* tetragonal uranium silver silicide (UAg₂Si₂) (I4/mmm): MACE-MPA-0 (machine-learned potential) shear modulus (Hill average) 48.67 GPa, Young's modulus (Hill average) 127.0 GPa, highest zone-centre vibration of the computed cell 464.3 cm⁻¹, Poisson's ratio (Hill average) 0.305, longitudinal speed of sound in a polycrystal 4.351 km/s, transverse speed of sound in a polycrystal 2.305 km/s
* theta-CuGa₂, neutral Cu vacancy (V(Cu)), Cu-rich: r²SCAN formation energy 0.47 eV
* Bi_Si at the NiSi₂(001)/Si(001) interface, 1.69×10¹⁴ per cm²: r²SCAN (remark: an idealized interface; this method failed its lab check) energy relative to the main interface site (in place of Si, in the interior of NiSi2) 1.62 eV
* monoclinic potassium neodymium samarium sulfide (K₂NdSmS₄) (P2/m): r²SCAN+rVV10 shifted to the HSE06 gap (remark: 4f levels left out) onset of direct absorption at 1 per μm 3.62 eV, calculated onset above band gap 0.50 eV, onset of direct absorption at 10 per μm 3.73 eV, direct absorption at 589 nm 0.00 per μm, efficiency of an ideal solar cell 0.5 μm thick by direct absorption 0.8 %